Calculated properties

| Crystal | Space group | Functional | Reflectance at 450 nm [%] | Reflectance at 550 nm [%] | Reflectance at 633 nm [%] | Reflectance at 650 nm [%] |
|---|---|---|---|---|---|---|
| CaNiCuP2 | I-4m2, tetragonal | DFT-r2SCAN | 43 | 38 | 43 | 44 |
| SrIn | Pmma, orthorhombic | DFT-r2SCAN | 64 | 56 | 54 | 54 |
| Ni2PtGe | Cmcm, orthorhombic | DFT-r2SCAN | 47 | 54 | 58 | 58 |
| SrCa2Pd9 | R-3m, rhombohedral | DFT-r2SCAN | 52 | 59 | 61 | 61 |
| BaRhPdBi2 | P21/m, monoclinic | r2SCAN+rVV10 | 30 | 42 | 51 | 53 |
| chi-phase Ti5Re24 | - | DFT-r2SCAN | 57 | 62 | 62 | 62 |
| YRhAl4 | Cmcm, orthorhombic | DFT-r2SCAN | 56 | 56 | 60 | 60 |
| YbZnIn | P63/mmc, hexagonal | DFT-r2SCAN | 50 | 53 | 65 | 66 |